orthorhombic Mn2Pd [Immm]
functional: r2SCAN
total spin moment per formula unit: 0.00 μB

hexagonal GePd2
functional: r2SCAN
total spin moment per formula unit: 0.00 μB

VFe [P4/nmm]
functional: MS2
remark: doubtful; other calculations of this phase find no net moment
total spin moment per formula unit: 1.41 μB

tetragonal Al9Fe4Mn3Pd8 [P4/mmm]
functional: r2SCAN
total spin moment per formula unit: 4.75 μB

trigonal LuS8TlZr3 [P-3m1]
functional: r2SCAN+rVV10
total spin moment per formula unit: 0.00 μB

AlTi2N3 [R3m]
functional: r2SCAN
total spin moment per formula unit: 0.00 μB

CuFe(NO)(CN)5 [I4mm]
functional: r2SCAN+rVV10
total spin moment per formula unit: 0.00 μB

orthorhombic LuPPd [Pnma]
functional: r2SCAN+rVV10
total spin moment per formula unit: 0.00 μB

trigonal Mg2P2SnTe [P3]
functional: r2SCANh
total spin moment per formula unit: 0.00 μB

orthorhombic In2N4SiZn [Pmn21]
functional: r2SCAN
total spin moment per formula unit: 0.00 μB

Mo3As5 [Pm]
functional: r2SCAN+rVV10
total spin moment per formula unit: 0.00 μB

monoclinic F7GeLiMn [P2]
functional: r2SCAN+rVV10
remark: the magnetic order is undecided
total spin moment per formula unit: 0.00 μB

monoclinic Ca2O6TeZr [P21]
functional: r2SCAN
total spin moment per formula unit: 0.00 μB

hexagonal titanium monoantimonide [P6/mmm]
functional: r2SCAN
total spin moment per formula unit: 0.00 μB

cubic CCaO3Sc3 [I4132]
functional: r2SCAN
total spin moment per formula unit: 0.00 μB

tetragonal PtV3 [P4/mmm]
functional: PBE
total spin moment per formula unit: 0.00 μB